DFT results

We ran HSE06+D3 on thallium palladium selenide (Tl2PdSe2) in Pbam and found that its total spin moment is 0.00 μB/formula unit.
When the Cr-Rh-Al compound Cr5Rh6Al in Immm is calculated with r2SCAN meta-GGA, the total magnetic moment is 0.00 μB/formula unit.
When Ni2AlZr2N5 in Pm is calculated with r2SCAN meta-GGA (remark: the magnetic order is undecided), the total magnetic moment per formula unit is 1.22 μB.
We ran r2SCAN+rVV10 on Sc3CNCl2 in R3m and found that its magnetic moment is 0.00 μB per formula unit.
When the Rb-Ag-In compound RbAg2In9 in I41/amd is calculated with r2SCAN meta-GGA, the magnetic moment is 0.00 μB per formula unit.
When lithium praseodymium tungsten oxide (LiPrW2O8) in P-1 is calculated with r2SCAN meta-GGA (remark: 4f moments left out), the total magnetic moment per formula unit is 0.00 μB.
We ran r2SCAN meta-GGA on the Ho-Pt compound Ho7Pt3 in P63mc (remark: 4f moments left out) and found that its magnetic moment is 2.21 μB per formula unit.
We ran r2SCAN+U on manganese gallium oxide (MnGaO3) in Cmcm and found that its total magnetic moment is 0.00 μB/formula unit.
We ran r2SCAN+U on titanium niobium oxide (TiNb3O6) in R-3 and found that its net magnetic moment is 0.00 μB/formula unit.
We ran r2SCAN+U+rVV10 on MnReAsO7 in P-3 and found that its total spin moment per formula unit is 0.00 μB.
When potassium gallium selenide (KGaSe2) in I4/mcm is calculated with r2SCAN+rVV10, the total magnetic moment per formula unit is 0.00 μB.
We ran r2SCAN+rVV10 on lithium cadmium aluminum telluride (LiCd2Al5Te10) in P1 and found that its magnetic moment is 0.00 μB per formula unit.
We ran DFT-LDA on the Co-Ni-Cu compound CoNi2Cu3 in Cm (remark: another spin order may be lower) and found that its magnetic moment per formula unit is 2.18 μB.
We ran ωB97X on ilmenite-type MnNiO3 in R-3 and found that its net magnetic moment is 1.0 μB/formula unit.
We ran r2SCAN meta-GGA on potassium niobium nitride (KNbN2) in Pna21 and found that its total magnetic moment is 0.00 μB/formula unit.
When copper manganese oxide (Cu2MnO5) in P-1 is calculated with r2SCAN+U, the total spin moment is 0.00 μB per formula unit.
We ran SOGGA on the W-Fe-Ni compound WFe2Ni in I-4m2 and found that its total magnetic moment is 2.83 μB/formula unit.
When lithium copper aluminum telluride (LiCuAl2Te4) in I-4 is calculated with optB86b-vdW, the net moment is 0.00 μB per formula unit.
When scandium iron arsenide (ScFeAs2) in P3m1 is calculated with r2SCAN meta-GGA, the magnetic moment per formula unit is 0.00 μB.
We ran LDA+U on gadolinium rubidium thallium sulfide (Gd3RbTl2S6) in C2/m (remark: another spin order may be lower) and found that its net moment is 21.0 μB per formula unit.
When copper bromide (CuBr2) in C2/m is calculated with HSE06+D3, the net moment per formula unit is 0.00 μB.
We ran r2SCAN+rVV10 on magnesium aluminum selenide (MgAl2Se4) in R-3m and found that its magnetic moment is 0.00 μB/formula unit.
We ran LAK on the Pt-Co-Ni compound Pt2Co3Ni3 in P4mm (remark: another spin order may be lower) and found that its net moment per formula unit is 9.16 μB.
We ran r2SCAN meta-GGA on nickel zinc carbide (Ni3ZnC) in Pm-3m (remark: the magnetic order is undecided) and found that its magnetic moment per formula unit is 0.37 μB.
When lithium niobium fluoride (LiNbF6) in R-3 is calculated with r2SCAN+rVV10, the total magnetic moment is 0.00 μB per formula unit.
We ran r2SCAN+rVV10 on CaSbS2I in C2/m and found that its total spin moment per formula unit is 0.00 μB.
We ran r2SCAN meta-GGA on the Os-Ir-Al compound OsIrAl2 in Fm-3m and found that its total magnetic moment is 0.00 μB/formula unit.
We ran r2SCAN+rVV10 on Sb2SiS2F6 in C2 and found that its magnetic moment is 0.00 μB per formula unit.
When strontium telluride (SrTe2) in I4/mcm is calculated with r2SCAN+rVV10, the total spin moment is 0.00 μB per formula unit.
We ran r2SCAN+U on NaMg5Ni2O8 in C2/m (remark: the magnetic order is undecided) and found that its net moment is 3.00 μB per formula unit.
When the Li-Ce-Bi compound Li3CeBi2 in P-3m1 is calculated with HSE06 hybrid DFT (remark: other calculations of this phase find no net moment), the net magnetic moment is 1.00 μB/formula unit.
When C15 ZrFe2 in Fd-3m is calculated with r2SCAN meta-GGA, the net magnetic moment is 3.56 μB/formula unit.